According to r2SCAN, Ba2NiGe2P5 (C2/m) has a conventional cell volume of 945.2 Å³ and a number of formula units Z of 4.
According to r2SCAN+rVV10, monoclinic SrMgSn2Cl8 (P2/m) has a unit-cell volume of 337.3 Å³ and a number of atoms in the cell of 12.